{"compound": "Au3Cd", "space_group": "#221", "method": "DFT (PBEsol)", "unit-cell volume (4 atoms) [Å³]": 70.04}
{"compound": "TiCoGe", "space_group": "#187", "method": "r2SCAN+rVV10", "unit-cell volume (3 atoms) [Å³]": 40.45, "volume per atom [Å³]": 13.48}
{"compound": "LiICl2", "space_group": "#194", "method": "DFT (PBEsol)", "unit-cell volume (Z = 2) [Å³]": 211.1, "volume per atom [Å³]": 26.39}
{"compound": "LiBO2", "space_group": "#14", "method": "BEEF-vdW", "unit-cell volume [Å³]": 158.4, "number of formula units Z": 4, "volume per atom [Å³]": 9.900}
{"compound": "CoNi2Ag3In6", "space_group": "Pm", "method": "SevenNet-0 (machine-learned potential)", "unit-cell volume [Å³]": 221.1, "number of atoms in the cell": 12}
{"compound": "LaRuP", "space_group": "#129", "method": "DFT (r2SCAN)", "unit-cell volume [Å³]": 134.5, "number of atoms in the cell": 6}
{"compound": "HgGa2PbBr4", "space_group": "#12", "method": "optB88-vdW", "unit-cell volume [Å³]": 517.4, "number of formula units Z": 2, "volume per atom [Å³]": 32.34}
{"compound": "PtCu", "space_group": "#221", "method": "MEAM (force field)", "unit-cell volume (2 atoms) [Å³]": 25.71}
{"compound": "Fe5MnPd4", "space_group": "Cmmm", "method": "DFT (PBEsol)", "unit-cell volume [Å³]": 260.9, "number of atoms in the cell": 20}
{"compound": "Tl4TeO5", "space_group": "P41", "method": "r2SCAN+rVV10", "unit-cell volume (40 atoms) [Å³]": 722.0, "volume per atom [Å³]": 18.05}
{"compound": "Zr4Hg2C3", "space_group": "#164", "method": "DFT (r2SCAN)", "unit-cell volume (9 atoms) [Å³]": 146.5}
{"compound": "Sr3AsSb", "space_group": "#59", "method": "DFT (r2SCAN)", "unit-cell volume [Å³]": 357.6, "number of formula units Z": 2}
{"compound": "Y2NiCoO6", "space_group": "#187", "method": "MACE-MPA-0 (machine-learned potential)", "remark": "not the ground state", "unit-cell volume [Å³]": 127.5, "number of atoms in the cell": 10}
{"compound": "BaCaNb2B8", "space_group": "Immm", "method": "PET-MAD-S 1.6 (machine-learned potential)", "unit-cell volume [Å³]": 268.3, "number of formula units Z": 2}
{"compound": "BaPtP2", "space_group": "#10", "method": "DFT (PBEsol)", "unit-cell volume [Å³]": 90.71, "number of atoms in the cell": 4}
{"compound": "Cs2NiPo2", "space_group": "#71", "method": "DFT (PBEsol)", "unit-cell volume [Å³]": 380.2, "number of atoms in the cell": 10}
{"compound": "sulvanite-type Cu3TaSe4", "method": "optB88-vdW", "unit-cell volume [Å³]": 186.3, "number of formula units Z": 1}
{"compound": "ZrW2MoSe8", "space_group": "Pmm2", "method": "GFN1-xTB (tight binding)", "remark": "doubtful: it relaxed to a cell whose proportions differ from the given one's by over 8%", "unit-cell volume (12 atoms) [Å³]": 243.1}
{"compound": "CaPdAuZn", "space_group": "#160", "method": "WC", "unit-cell volume (hexagonal axes) [Å³]": 240.9, "number of atoms in the cell": 12}
{"compound": "MoW2Sn6", "space_group": "C222", "method": "DFT (r2SCAN)", "unit-cell volume (18 atoms) [Å³]": 349.9}
{"compound": "MnSnGe2Br8", "space_group": "#2", "method": "r2SCAN+U+rVV10", "unit-cell volume [Å³]": 367.1, "number of atoms in the cell": 12, "volume per atom [Å³]": 30.59}
{"compound": "ZnCdHg10Te12", "space_group": "#1", "method": "PET-OMAD-S (machine-learned potential)", "unit-cell volume (Z = 1) [Å³]": 710.0}
{"compound": "CsNbN2", "space_group": "#227", "method": "DFT-LDA", "unit-cell volume (Z = 8) [Å³]": 696.7}
{"compound": "Na4Be4AsP3", "space_group": "#107", "method": "r2SCAN+D3(BJ)-ATM", "unit-cell volume [Å³]": 378.5, "number of formula units Z": 2}